{"formula": "Ba3Cu2Sb4", "sg": "C2/m, monoclinic", "xc": "r²SCAN+rVV10", "DOS(EF) (with SOC) [per eV per atom]": 0.42}
{"formula": "Hg3Zn2Se2Te3", "sg": "Imm2", "xc": "Stillinger-Weber (force field)", "lowest zone-centre optic mode frequency (negative when imaginary) [cm^-1]": 32.56}
{"formula": "BaMgO2", "sg": "P3_121, trigonal", "case": "electron carriers", "xc": "r²SCAN with spin–orbit coupling", "S (900 K, doping 1e+18 cm⁻³) [uV/K]": -539, "S (900 K, doping 1e+19 cm⁻³) [uV/K]": -342, "S (900 K, doping 1e+20 cm⁻³) [uV/K]": -160}
{"formula": "rhombohedral Sb2Te3", "sg": "R-3m", "case": "Sb on Te's site, site 6c at 0 0 0.21, in the growth that favours it most", "xc": "r²SCAN+rVV10 with HSE06 band edges", "E_form (EF at midgap) [eV]": 0.01}
{"formula": "RbAgBrCl", "sg": "Cmcm, orthorhombic", "xc": "r²SCAN with spin–orbit coupling", "spin-orbit-induced spin splitting in the valence band [meV]": 0.00, "linear-in-k valence-band spin-splitting parameter [eV Å]": 0.00, "CB spin splitting [meV]": 0.00, "spin-splitting strength α in the conduction band [eV Å]": 0.00}
{"formula": "WO(PO4)", "sg": "P2_12_12_1, orthorhombic", "xc": "r²SCAN+U", "elastic constant C44 [GPa]": 57.7, "elastic constant C55 [GPa]": 52.2, "elastic constant C66 [GPa]": 71.7}
{"formula": "BaMgAgSn2", "sg": "I-4m2", "xc": "r2SCAN meta-GGA", "resistivity–mean free path product along the worst axis [×10⁻¹⁶ Ω m²]": 33.3}
{"formula": "RbAg2IrBr8", "sg": "P-1", "xc": "r²SCAN+rVV10", "iridium site moment [Bohr magnetons]": 0.21}
{"formula": "C9H11BrN2O3", "sg": "P-1, triclinic", "xc": "r²SCAN+rVV10", "shortest C–Br bond length [Å]": 1.88}
{"formula": "RbK2NpS4", "sg": "P2/m", "xc": "r²SCAN+rVV10 shifted to the HSE06 gap", "long-wavelength limit of the optical refractive index n∞": 2.23, "high-frequency dielectric constant": 4.98, "optical constant n at 589 nm": 3.44, "Δn (long-wavelength limit)": 0.325, "birefringence (λ = 589 nm)": 2.429, "direct optical absorption onset E_onset at 1 μm⁻¹ [eV]": 2.01}
{"formula": "Ca6Bi2S9", "sg": "C2/c, monoclinic", "xc": "a fit to the RPA's screening (on r²SCAN's bands)", "reciprocal screening length [Å⁻¹]": 1.23}
{"formula": "Mn2ScS4", "sg": "P41", "xc": "r²SCAN shifted to the HSE06 gap", "long-wavelength limit of the optical refractive index n∞": 2.88, "high-frequency dielectric constant": 8.29, "optical constant n at 589 nm": 3.27, "Δn (long-wavelength limit)": 0.124, "birefringence (λ = 589 nm)": 0.530, "direct optical absorption onset E_onset at 1 μm⁻¹ [eV]": 1.35}
{"formula": "La2IrPd3Sn4", "sg": "P-4m2", "xc": "r2SCAN meta-GGA", "g(EF) [per eV per atom]": 0.54}
{"formula": "Zn2AlO2N", "sg": "Cmc21", "xc": "r2SCAN meta-GGA", "band gap pressure coefficient [meV/GPa]": 22.3, "computed dE_g/d ln V [eV]": -3.65, "computed hydrostatic deformation potential of the lowest direct gap (dE/d ln V) [eV]": -3.62, "K [GPa]": 164}
{"formula": "C4H12N2NiO6S2", "sg": "P2_1/c, monoclinic", "xc": "r²SCAN+rVV10", "N RMS displacement per axis at 0 K [Å]": 0.064, "H RMS displacement per axis at 0 K [Å]": 0.135, "Ni RMS displacement per axis at 0 K [Å]": 0.046, "C RMS displacement per axis at 0 K [Å]": 0.065, "O RMS displacement per axis at 0 K [Å]": 0.067, "S RMS displacement per axis at 0 K [Å]": 0.046}
{"formula": "NbV2W9", "sg": "Immm, orthorhombic", "xc": "HSE06 hybrid DFT", "remark": "doubtful: the average over energy may be far from the value at the Fermi level itself, and can even change the other way", "density of electronic states g(E) within roughly 0.4 eV on either side of the Fermi level [states/eV per atom]": 0.348}